First-principles data

Calculations on Be₂AgNaCl₆ (space group C2/c, No. 15) with r2SCAN meta-GGA yield an energy above the convex hull of 24 meV atom⁻¹, a cohesion energy of 3.45 eV/atom and a crystal density of 2.78 g/cm³.
Calculations on Pb₃GeO₅ (space group P2₁, No. 4) with r2SCAN meta-GGA yield an energy above the convex hull of 0.0 meV atom⁻¹, a cohesion energy of 4.42 eV/atom, a crystal density of 8.28 g/cm³ and a ΔEf with SOC of -1.384 eV/atom.
With r2SCAN+rVV10, we obtain for C₅H₁₄Cl₄N₃Sb (space group P1̄, No. 2) an energy above the convex hull of 162 meV atom⁻¹, a cohesion energy of 3.86 eV/atom, a crystal density of 1.99 g/cm³ and a ΔEf with SOC of -0.385 eV/atom.
With r2SCAN+rVV10, we obtain for PuTlNaBr₆ (space group P3̄1c, No. 163) an energy above the convex hull of 28 meV atom⁻¹, a cohesion energy of 3.27 eV/atom, a crystal density of 4.95 g/cm³ and a ΔEf with SOC of -1.479 eV/atom.
With r2SCAN+U, we obtain for NaCrVCl6 (space group P-31c) an energy above the convex hull of 0.0 meV atom⁻¹ and a crystal density of 2.71 g/cm³.
With r2SCAN meta-GGA, we obtain for NpCr₂Li₃S₆ (space group C2/m, No. 12) an energy above the convex hull of 52 meV atom⁻¹, a cohesion energy of 4.27 eV/atom, a crystal density of 4.35 g/cm³ and a ΔEf with SOC of -1.445 eV/atom.
With r2SCAN+U, we obtain for Co₃Na₂Cl₈ (space group R3̄m, No. 166) an energy above the convex hull of 12 meV atom⁻¹ and a crystal density of 2.87 g/cm³.
With r2SCAN+rVV10, we obtain for GaAgP₂Se₆ (space group Pbca, No. 61) an energy above the convex hull of 0.0 meV atom⁻¹, a cohesion energy of 3.23 eV/atom and a crystal density of 4.62 g/cm³. As measured, GaAgP2Se6 (β, trigonal) has a density of 5.05 g/cm³ (calculated from lattice parameters, X-ray density).
Calculations on NbAg₇S₆ (space group Pc, No. 7) with r2SCAN meta-GGA yield an energy above the convex hull of 29 meV atom⁻¹, a cohesion energy of 3.51 eV/atom and a crystal density of 5.80 g/cm³.
With r2SCAN+U+rVV10, we obtain for CrBaCsCl₆ (space group P312, No. 149) an energy above the convex hull of 126 meV atom⁻¹ and a crystal density of 2.80 g/cm³.
With r2SCAN+rVV10, we obtain for Cs2SeCl2F4 (space group I4/mmm) an energy above the convex hull of 36 meV atom⁻¹, a cohesion energy of 3.26 eV/atom and a crystal density of 4.05 g/cm³.
With r2SCAN meta-GGA, we obtain for AcNaO₂ (space group I4₁/amd, No. 141) an energy above the convex hull of 0.0 meV atom⁻¹, a cohesion energy of 5.37 eV/atom, a crystal density of 6.41 g/cm³ and a ΔEf with SOC of -2.797 eV/atom.